Calculated properties

YMg2Si2 [I4/mmm] by r²SCAN → interband ε2 (0.5 eV) 52, interband ε2 (0.75 eV) 27, interband ε2 (1 eV) 19, interband ε2 (1.25 eV) 17, interband ε2 (1.5 eV) 14, interband ε2 (2 eV) 15
Ti2PtGa2 [P4/mbm] by r²SCAN → interband ε2 (3 eV) 16, interband ε2 (5 eV) 8.1
Mg2Pd2AgZn5 [P4/mbm] by r²SCAN → interband ε2 (0.5 eV) 117, interband ε2 (0.75 eV) 95, interband ε2 (1 eV) 53, interband ε2 (1.25 eV) 33, interband ε2 (1.5 eV) 23, interband ε2 (2 eV) 12
Mg2IrAg [P4/mmm] by r²SCAN → interband ε2 (3 eV) 11, interband ε2 (5 eV) 4.0
SrIr2SnSb [P4/nmm] by r²SCAN → interband ε2 (3 eV) 7.5, interband ε2 (5 eV) 6.4
SrNiBi2 [C2/m] by r2SCAN+rVV10 → interband ε2 (0.5 eV) 70, interband ε2 (0.75 eV) 28, interband ε2 (1 eV) 17, interband ε2 (1.25 eV) 13, interband ε2 (1.5 eV) 15, interband ε2 (2 eV) 7.0
Mg4PdGa3 [Pmm2] by r²SCAN → interband ε2 (0.5 eV) 79, interband ε2 (0.75 eV) 52, interband ε2 (1 eV) 39, interband ε2 (1.25 eV) 32, interband ε2 (1.5 eV) 28, interband ε2 (2 eV) 29
PtAuZn6 [C2/m] by r²SCAN → interband ε2 (3 eV) 13, interband ε2 (5 eV) 5.2
Sc6Sb2As3Te [C2/m] by r²SCAN → interband ε2 (0.5 eV) 2.2, interband ε2 (0.75 eV) 5.3, interband ε2 (1 eV) 9.3, interband ε2 (1.25 eV) 11, interband ε2 (1.5 eV) 12, interband ε2 (2 eV) 12
CaIn6Bi2 [C2/m] by r2SCAN+rVV10 → interband ε2 (3 eV) 10, interband ε2 (5 eV) 3.5
LaPt2GaAl [P4/nmm] by r²SCAN → interband ε2 (3 eV) 6.6, interband ε2 (5 eV) 7.8
Ag3Ga3Sn [P63/mmc] by r²SCAN → interband ε2 (3 eV) 8.6, interband ε2 (5 eV) 3.0
La3Rh2Ga3 [P-62m] by r²SCAN → interband ε2 (0.5 eV) 71, interband ε2 (0.75 eV) 45, interband ε2 (1 eV) 34, interband ε2 (1.25 eV) 34, interband ε2 (1.5 eV) 30, interband ε2 (2 eV) 15
LaZn2In2 [I4/mmm] by r²SCAN → interband ε2 (0.5 eV) 26, interband ε2 (0.75 eV) 36, interband ε2 (1 eV) 34, interband ε2 (1.25 eV) 29, interband ε2 (1.5 eV) 26, interband ε2 (2 eV) 25
CaIr4Si3 [P4/mmm] by r²SCAN → interband ε2 (0.5 eV) 70, interband ε2 (0.75 eV) 43, interband ε2 (1 eV) 24, interband ε2 (1.25 eV) 16, interband ε2 (1.5 eV) 9.2, interband ε2 (2 eV) 13
Sc5Rh4Ga [P4/mmm] by r²SCAN → interband ε2 (0.5 eV) 89, interband ε2 (0.75 eV) 62, interband ε2 (1 eV) 42, interband ε2 (1.25 eV) 26, interband ε2 (1.5 eV) 21, interband ε2 (2 eV) 12
Ta3NiB7 [Cmcm] by r²SCAN → interband ε2 (3 eV) 14, interband ε2 (5 eV) 9.9
NiPdSn [P21/m] by r²SCAN → interband ε2 (3 eV) 11, interband ε2 (5 eV) 8.4
Y4SnTe2Se [P2/m] by r2SCAN+rVV10 → interband ε2 (3 eV) 6.5, interband ε2 (5 eV) 8.4
Ti2CoCu [P4/mmm] by r²SCAN → interband ε2 (0.5 eV) 55, interband ε2 (0.75 eV) 45, interband ε2 (1 eV) 23, interband ε2 (1.25 eV) 15, interband ε2 (1.5 eV) 16, interband ε2 (2 eV) 15
Ca2CoPdN [P4/mmm] by r²SCAN → interband ε2 (3 eV) 9.6, interband ε2 (5 eV) 3.3
Hf6IrGa2 [P-62m] by r²SCAN → interband ε2 (0.5 eV) 63, interband ε2 (0.75 eV) 35, interband ε2 (1 eV) 24, interband ε2 (1.25 eV) 22, interband ε2 (1.5 eV) 19, interband ε2 (2 eV) 17
Na2Hf2ZrS6 [C2/m] by r²SCAN → interband ε2 (0.5 eV) 0.54, interband ε2 (0.75 eV) 0.15, interband ε2 (1 eV) 0.05, interband ε2 (1.25 eV) 0.05, interband ε2 (1.5 eV) 0.17, interband ε2 (2 eV) 0.21
Y3Mg3PdAg2 [P-62m] by r²SCAN → interband ε2 (3 eV) 7.3, interband ε2 (5 eV) 5.4
Mg2SbN [P63/mmc] by r²SCAN → interband ε2 (0.5 eV) 0.03, interband ε2 (0.75 eV) 0.39, interband ε2 (1 eV) 0.97, interband ε2 (1.25 eV) 1.0, interband ε2 (1.5 eV) 1.0, interband ε2 (2 eV) 11
Fe3Si [P63/mmc] by r²SCAN → interband ε2 (3 eV) 13, interband ε2 (5 eV) 8.1
Zr3Ti13 [Amm2] by r²SCAN → interband ε2 (0.5 eV) 52, interband ε2 (0.75 eV) 57, interband ε2 (1 eV) 43, interband ε2 (1.25 eV) 36, interband ε2 (1.5 eV) 33, interband ε2 (2 eV) 31
La6Rh2Sn [C2/m] by r²SCAN → interband ε2 (0.5 eV) 63, interband ε2 (0.75 eV) 53, interband ε2 (1 eV) 40, interband ε2 (1.25 eV) 27, interband ε2 (1.5 eV) 24, interband ε2 (2 eV) 21
CaPd2As2 [P4/mmm] by r²SCAN → interband ε2 (3 eV) 8.6, interband ε2 (5 eV) 6.6
LaTa2Ru2 [I4/mmm] by r²SCAN → interband ε2 (3 eV) 19, interband ε2 (5 eV) 13
LaCu2Zn4 [I4/mmm] by r²SCAN → interband ε2 (0.5 eV) 40, interband ε2 (0.75 eV) 35, interband ε2 (1 eV) 22, interband ε2 (1.25 eV) 39, interband ε2 (1.5 eV) 36, interband ε2 (2 eV) 23
SrC8 [Fddd] by r²SCAN → interband ε2 (0.5 eV) 27, interband ε2 (0.75 eV) 11, interband ε2 (1 eV) 7.4, interband ε2 (1.25 eV) 4.7, interband ε2 (1.5 eV) 4.5, interband ε2 (2 eV) 2.5